{"formula": "NaNbO2", "sg": "P-6m2, #187", "xc": "LAK", "unit cell volume (4 atoms) [Å³]": 46.14}
{"formula": "Cu4ZrSnSe6", "sg": "Cm, #8", "xc": "DFT-PBEsol", "unit cell volume [Å³]": 544.0, "number of formula units Z": 2, "volume per atom [Å³]": 22.67}
{"formula": "Ba3ZnInGe2", "sg": "C2/c, #15", "xc": "PET-MAD-S 1.6 (machine-learned potential)", "unit cell volume (Z = 4) [Å³]": 912.7}
{"formula": "(Br2)(NH3)2", "sg": "R-3m", "xc": "vdW-DF2", "unit cell volume (hexagonal axes) [Å³]": 413.4, "number of atoms in the cell": 30, "volume per atom [Å³]": 13.78}